Simulation summary

Formula  Symmetry  System  Functional  Remark  Result
Ag5AsS5  C2/m  -  r2SCAN  -  mean interband ε″ (800–2500 nm) 14
Sr5Pa3O12  P-62m  -  HSE06  -  computed spin-resolved band gap (one channel) 5.32 eV
MgCd2SSe2  P3m1  -  WC  doubtful: the gap is so narrow that the bands may be inverted  directional harmonic mean hole mass ⟨1/mh*⟩⁻¹ 0.561 m_e
Sr4SnGeO8  C2/m  -  SevenNet-0 (machine-learned potential)  -  bulk modulus 107 GPa
Pt8Au  Immm  -  r2SCAN  -  real permittivity ε′ at 633 nm -22; optical dielectric constant (imaginary part, 633 nm) 20
MgPd5Cu2  I4/mmm  -  r2SCAN  -  bulk modulus 156 GPa
Y6Al2SiS14  P3  -  r2SCAN  -  effective e33 along the optimum direction 1.65 C m⁻²; highest longitudinal piezoelectric charge constant d 53.8 pC/N; max. piezo charge constant d (shear mode) 58.4 pC/N; unsigned hydrostatic piezo coefficient dh 12.9 pC/N; highest longitudinal piezoelectric coefficient g 203 mV m/N; maximum thickness-mode electromechanical coupling coefficient k_t² 18.9 %
CaLa3Bi4  Pm-3m  -  r2SCAN+rVV10  -  real permittivity ε′ at 633 nm 6.6; optical dielectric constant (imaginary part, 633 nm) 7.8
Tl3PmEr2Se6  C2/m  -  r2SCAN+rVV10  4f levels left out  E above hull 3 meV/atom; crystallographic density Dx 7.58 g cm⁻³; formation enthalpy with spin-orbit coupling -1.561 eV per atom
Au2AgNiIn2  C2  -  r2SCAN  -  average DOS within approximately ±0.2 eV of the Fermi level 0.403 states/eV per atom
Cd4Se3Te  Pm  Cl at the Se position (site 3 of 3), substitution level 1/12  PBEsol  -  substitution energy E_sub 0.33 eV
F-43m ZnTe(110) on P42/mnm CoF2(110)  -  -  r2SCAN+rVV10 with HSE06 band edges  -  valence-band edge of ZnTe above that of CoF2 2.23 eV; conduction-band edge of ZnTe above that of CoF2 -0.71 eV
Mn2IrSi  I-4m2  -  r2SCAN + spin-orbit coupling  -  MAE per unit volume 3.20 MJ/m³; magnetic anisotropy ΔE 0.53 meV per magnetic atom
3R-WS2  -  +6.75% shear, axes [11-20] and [0001]  GFN1-xTB (tight binding)  doubtful: it relaxed to a cell whose proportions differ from the given one's by over 8%  frequency of the lowest Γ-point optical mode (negative values denote imaginary frequencies) 308.6 cm⁻¹
huntite-type GdFe3(BO3)4  -  -  r2SCAN+U  -  E_f -2.49 eV per atom
MgBe2As2  P-3m1  -  r2SCAN  -  net spin moment 0.00 μB per atom